Compound  Symmetry  System  Functional  Remark  Isotropically averaged lattice contribution to the thermal conductivity at room temperature (DFT+U, r2SCAN functional) [W/mK]  r2SCAN+U BTE phonon thermal conductivity κph in the direction of poorest heat conduction at room temperature [W/mK]  κL,max/κL,min at room temperature from the r²SCAN+U phonon BTE
VO  Pmmn  temperature: 300  Boltzmann equation in r2SCAN+U  without scattering by spins  59.8  51.84  1.35